Computed values

crystal  space group  method  result
Nb6 Sc1 Sn6  P6/mmm, hexagonal  r²SCAN  CIELAB lightness L* 75; a* value 2; CIELAB b* (+ yellow, − blue) 3; chroma (C*_ab) 3
YZrSbO6  P-31c  r²SCAN  electron effective mass for density of states calculations 1.3 mₑ; effective conduction band density of states (300 K) 3.8e+19 cm^-3; energy difference between the first and second conduction bands 0.05 eV; effective mass of holes 5.2 mₑ; hole density-of-states effective mass 15 mₑ; 300 K effective density of valence-band states N_V 1.4e+21 cm^-3